Within r2SCAN, the Fe-Co compound Fe5Co4 (#139) is found to have a total spin moment of 21.49 μB/formula unit.

the sodium carbide NaC6 (#10) was studied in r2SCAN, where its magnetic moment equals 0.00 μB/formula unit.

Within vdW-DF2, ClH4P (#216) is found to have a net magnetic moment per formula unit of 0.00 μB.

Cu3NaRe6S8Te3 (#167) was studied in r2SCAN, where its magnetic moment equals 0.00 μB/formula unit.

the U-Ir-Al compound UIrAl (#189) was studied in r2SCAN, where its magnetic moment per formula unit equals 0.00 μB.

Within PBEsol, FNdO (#129) (remark: another spin order may be lower) is found to have a net magnetic moment of 3.0 μB/formula unit.

Within PBE, the La-Mn-Pb compound LaMnPb2 (#139) (remark: not the ground state) is found to have a magnetic moment of 3.87 μB per formula unit.

double perovskite CoLa2O6Pt was studied in PBEsol (remark: other calculations of this phase find no net moment), where its net moment per formula unit equals 3.0 μB.

the lithium lanthanum neptunium oxide LiLaNpO5 (#15) was studied in r²SCAN+U, where its magnetic moment per formula unit equals 0.00 μB.

the Ni-In-Sn compound Ni9InSn2 (#187) was studied in r2SCAN (remark: another spin order may be lower), where its net magnetic moment per formula unit equals 3.99 μB.

Within HSE06+D3, the thorium nitride Th3N4 (#166) is found to have a magnetic moment of 0.00 μB/formula unit.

Ag2AuGe2Si3P6 (I-42m) was studied in r2SCAN, where its magnetic moment equals 0.00 μB per formula unit.